First-principles data

Compound  Symmetry  Functional  Volume of the unit cell [Å³]  Number of atoms in the cell
orthorhombic In3Ni3Sr  Pmmn  PBE  275.0  14